Ba0.5Sr0.5HfO3/KTa0.5Nb0.5O3 on SrSnO3(001); a dielectric-dependent hybrid with spin–orbit coupling (remark: this method failed a lab check: barrier for electrons); conduction band offset ΔEc (positive if lower in Ba0.5Sr0.5HfO3): -2.39 eV
junction between Sr0.5Pb0.5Sn0.5Ti0.5O3 and KTa0.75Nb0.25O3 grown on BaTiO3(001); a dielectric-dependent hybrid with spin–orbit coupling (remark: this method failed a lab check: barrier for electrons); conduction band offset ΔEc (positive if lower in Sr0.5Pb0.5Sn0.5Ti0.5O3): -1.076 eV
In0.1875Al0.8125As/In0.5625Ga0.4375As on InP(001); HSE06 with spin–orbit coupling; conduction band offset ΔEc (positive if lower in In0.1875Al0.8125As): -0.782 eV; valence band offset ΔEv (positive if lower in In0.5625Ga0.4375As): -0.370 eV; theoretical energy gap of In0.1875Al0.8125As: 1.753 eV; theoretical energy gap of In0.5625Ga0.4375As: 0.601 eV
junction between AlSb and In0.1875Al0.375Ga0.4375Sb grown on Al0.1875Ga0.8125Sb(001); HSE06 with spin–orbit coupling; conduction band offset ΔEc (positive if lower in AlSb): -0.174 eV; valence band offset ΔEv (positive if lower in In0.1875Al0.375Ga0.4375Sb): -0.337 eV; theoretical energy gap of AlSb: 1.47 eV; theoretical energy gap of In0.1875Al0.375Ga0.4375Sb: 0.962 eV